{"compound": "TaTiFe4", "space_group": "No. 216", "method": "PBEsol+DMFT", "electronic heat capacity coefficient γ [mJ/(mol K²)]": 54.822}
{"compound": "Zn-substituted Cu3Sn (9 of 30 Cu sites)", "method": "r2SCAN", "remark": "it fails the test of stability", "volume change on forming from the elements [%]": -5.65, "heat of formation [eV/atom]": 0.0330, "energy above competing phases [eV/atom]": 0.1076}
{"compound": "Co3Cu3Ni2", "space_group": "P2/m", "method": "PBEsol+DMFT", "electronic heat capacity coefficient γ [mJ/(mol K²)]": 147.12}
{"compound": "Sr3In2Si4", "space_group": "C2/m", "method": "r2SCAN", "energy above hull [meV/atom]": 110, "cohesive energy [eV/atom]": 3.59, "states at Fermi level [per eV per atom]": 0.14, "unenhanced Sommerfeld coefficient [mJ/(mol K²)]": 3.06, "density [g/cm³]": 4.34}
{"compound": "Ti2V2C3", "space_group": "No. 12", "method": "r2SCAN, harmonic", "ratio of the lowest phonon gap's upper edge to its lower (1 if there is no gap) by r2SCAN": 1.38, "zero-point energy by r2SCAN [meV per atom]": 81.3, "vibrational entropy at 298 K by r2SCAN [J/(mol K)]": 95.2}
{"compound": "ScHfAl", "space_group": "No. 107", "method": "r2SCAN", "energy above hull [meV/atom]": 73, "cohesive energy [eV/atom]": 4.95, "states at Fermi level [per eV per atom]": 0.69, "unenhanced Sommerfeld coefficient [mJ/(mol K²)]": 4.89, "density [g/cm³]": 6.78, "formation energy with spin-orbit coupling [eV/atom]": -0.290}
{"compound": "LaY4Ag", "space_group": "No. 123", "method": "r2SCAN", "energy above hull [meV/atom]": 33, "cohesive energy [eV/atom]": 3.96, "states at Fermi level [per eV per atom]": 0.84, "unenhanced Sommerfeld coefficient [mJ/(mol K²)]": 11.88, "density [g/cm³]": 5.43}
{"compound": "ordered Hf0.25Ti0.75C", "space_group": "No. 221", "method": "r2SCAN", "isochoric heat capacity (50 K) [J/(mol K)]": 2.2, "isochoric heat capacity (100 K) [J/(mol K)]": 10.6, "isochoric heat capacity (200 K) [J/(mol K)]": 26.2, "isochoric heat capacity (298 K) [J/(mol K)]": 35.4, "isochoric heat capacity (600 K) [J/(mol K)]": 45.4, "isochoric heat capacity (1000 K) [J/(mol K)]": 48.2}
{"compound": "YAg3Ga3", "space_group": "No. 11", "method": "r2SCAN", "energy above hull [meV/atom]": 89, "cohesive energy [eV/atom]": 3.29, "states at Fermi level [per eV per atom]": 0.32, "unenhanced Sommerfeld coefficient [mJ/(mol K²)]": 5.25, "density [g/cm³]": 7.96}
{"compound": "Hf2Pt2Co2ZnGa", "space_group": "No. 115", "system": "at p = 1.5 GPa", "method": "PBEsol+DMFT", "electronic heat capacity coefficient γ [mJ/(mol K²)]": 48.872}
{"compound": "A15 Cr3Ir", "method": "r2SCAN", "isochoric heat capacity (50 K) [J/(mol K)]": 18.8, "isochoric heat capacity (100 K) [J/(mol K)]": 54.4, "isochoric heat capacity (200 K) [J/(mol K)]": 84.0, "isochoric heat capacity (298 K) [J/(mol K)]": 92.0, "isochoric heat capacity (600 K) [J/(mol K)]": 97.6, "isochoric heat capacity (1000 K) [J/(mol K)]": 99.2}
{"compound": "SrCa2Cr3Ni3P6", "space_group": "No. 22", "method": "PBEsol+DMFT", "electronic heat capacity coefficient γ [mJ/(mol K²)]": 30.01}
{"compound": "Sr6Mg3Cd12As14", "space_group": "P-3", "system": "element: Mg", "method": "a learned potential, harmonic, at constant volume, without any electrons' part, on a structure that the potential relaxed and DFT didn't", "harmonic heat capacity at 298 K by a learned potential [J/(mol K)]": 840}
{"compound": "LaIrGe", "space_group": "No. 198", "method": "r2SCAN", "energy above hull [meV/atom]": 0.0, "cohesive energy [eV/atom]": 5.92, "states at Fermi level [per eV per atom]": 0.28, "unenhanced Sommerfeld coefficient [mJ/(mol K²)]": 1.95, "density [g/cm³]": 9.73, "formation energy with spin-orbit coupling [eV/atom]": -0.931}
{"compound": "LaCoSb2", "space_group": "No. 129", "method": "PBEsol+DMFT", "electronic heat capacity coefficient γ [mJ/(mol K²)]": 22.432}
{"compound": "NbMoB2", "space_group": "No. 38", "method": "r2SCAN", "energy above hull [meV/atom]": 0.0, "cohesive energy [eV/atom]": 6.80, "states at Fermi level [per eV per atom]": 0.39, "unenhanced Sommerfeld coefficient [mJ/(mol K²)]": 3.64, "density [g/cm³]": 8.07}
{"compound": "SrPdAu11", "space_group": "C2/m", "method": "r2SCAN", "energy above hull [meV/atom]": 12, "cohesive energy [eV/atom]": 3.59, "states at Fermi level [per eV per atom]": 0.27, "unenhanced Sommerfeld coefficient [mJ/(mol K²)]": 8.2, "density [g/cm³]": 15.73, "formation energy with spin-orbit coupling [eV/atom]": -0.238}
{"compound": "Ti2Au", "space_group": "No. 139", "method": "PBEsol+DMFT", "electronic heat capacity coefficient γ [mJ/(mol K²)]": 3.306}
{"compound": "Nb2Ge", "space_group": "P4/nmm", "method": "PBEsol+DMFT", "electronic heat capacity coefficient γ [mJ/(mol K²)]": 4.458}
{"compound": "SrPd9Ga2", "space_group": "No. 141", "method": "r2SCAN", "energy above hull [meV/atom]": 0.0, "cohesive energy [eV/atom]": 4.22, "states at Fermi level [per eV per atom]": 0.41, "unenhanced Sommerfeld coefficient [mJ/(mol K²)]": 11.4, "density [g/cm³]": 9.84}
{"compound": "Sc4IrZn3", "space_group": "No. 123", "method": "r2SCAN", "energy above hull [meV/atom]": 18, "cohesive energy [eV/atom]": 4.05, "states at Fermi level [per eV per atom]": 0.65, "unenhanced Sommerfeld coefficient [mJ/(mol K²)]": 12.24, "density [g/cm³]": 6.58, "formation energy with spin-orbit coupling [eV/atom]": -0.588}
{"compound": "ScZr2TaO", "space_group": "No. 123", "method": "r2SCAN", "energy above hull [meV/atom]": 132, "cohesive energy [eV/atom]": 6.41, "states at Fermi level [per eV per atom]": 0.59, "unenhanced Sommerfeld coefficient [mJ/(mol K²)]": 6.95, "density [g/cm³]": 7.99, "formation energy with spin-orbit coupling [eV/atom]": -1.167}
{"compound": "Mg5Rh4Ag", "space_group": "No. 123", "method": "r2SCAN", "energy above hull [meV/atom]": 15, "cohesive energy [eV/atom]": 3.76, "states at Fermi level [per eV per atom]": 0.38, "unenhanced Sommerfeld coefficient [mJ/(mol K²)]": 8.9, "density [g/cm³]": 6.94}
{"compound": "zinc-blende GaSb", "space_group": "F-43m", "experimental value": "linear thermal expansion coefficient = 6.7 10⁻⁶/K (300 K), Grüneisen parameter = 0.75 (high-temperature value, thermal expansion), heat capacity = 48.6 J/(mol K) (zincblende, single crystal, 298 K), standard entropy = 18 cal/(mol K) (zincblende, 298 K)", "method": "PBEsol", "mean linear thermal expansion coefficient at 300 K [10⁻⁶/K]": 6.394, "mean Grüneisen parameter at 300 K": 0.722, "heat capacity at constant pressure at 300 K [J/(mol K)]": 47.78, "entropy at 298.15 K [J/(mol K)]": 77.48}
{"compound": "WC-type NbN", "method": "r2SCAN", "specific heat at 300 K [J/(g K)]": 0.346, "electrons part of heat capacity [J/(mol K)]": 0.2}
{"compound": "Cu3Co3Te8", "space_group": "No. 166", "method": "r2SCAN", "energy above hull [meV/atom]": 28, "cohesive energy [eV/atom]": 3.26, "states at Fermi level [per eV per atom]": 0.40, "unenhanced Sommerfeld coefficient [mJ/(mol K²)]": 13.2, "density [g/cm³]": 7.34, "formation energy with spin-orbit coupling [eV/atom]": -0.117}
{"compound": "SrAu5", "space_group": "F-43m", "method": "r2SCAN", "energy above hull [meV/atom]": 29, "cohesive energy [eV/atom]": 3.61, "states at Fermi level [per eV per atom]": 0.25, "unenhanced Sommerfeld coefficient [mJ/(mol K²)]": 3.54, "density [g/cm³]": 14.48, "formation energy with spin-orbit coupling [eV/atom]": -0.447}
{"compound": "ZnNiMnTe3", "space_group": "P21/m", "method": "r2SCAN+rVV10", "energy above hull [meV/atom]": 75, "cohesive energy [eV/atom]": 3.29, "states at Fermi level [per eV per atom]": 0.36, "unenhanced Sommerfeld coefficient [mJ/(mol K²)]": 5.04, "density [g/cm³]": 6.36, "formation energy with spin-orbit coupling [eV/atom]": -0.357}
{"compound": "Pd6Au2Sb", "space_group": "No. 12", "method": "r2SCAN", "energy above hull [meV/atom]": 65, "cohesive energy [eV/atom]": 3.96, "states at Fermi level [per eV per atom]": 0.54, "unenhanced Sommerfeld coefficient [mJ/(mol K²)]": 11.52, "density [g/cm³]": 13.19, "formation energy with spin-orbit coupling [eV/atom]": -0.186}
{"compound": "FeCo7", "space_group": "Pmmm", "method": "r2SCAN", "energy above hull [meV/atom]": 52, "cohesive energy [eV/atom]": 4.72, "states at Fermi level [per eV per atom]": 0.57, "unenhanced Sommerfeld coefficient [mJ/(mol K²)]": 10.72, "density [g/cm³]": 8.88}
{"compound": "Cu5Au6Ga", "space_group": "No. 71", "method": "r2SCAN", "energy above hull [meV/atom]": 16, "cohesive energy [eV/atom]": 3.64, "states at Fermi level [per eV per atom]": 0.30, "unenhanced Sommerfeld coefficient [mJ/(mol K²)]": 8.5, "density [g/cm³]": 14.67, "formation energy with spin-orbit coupling [eV/atom]": -0.077}
{"compound": "Zr3Ti2Co3", "space_group": "Cmcm", "method": "r2SCAN", "energy above hull [meV/atom]": 97, "cohesive energy [eV/atom]": 5.26, "states at Fermi level [per eV per atom]": 0.91, "unenhanced Sommerfeld coefficient [mJ/(mol K²)]": 17.20, "density [g/cm³]": 6.84}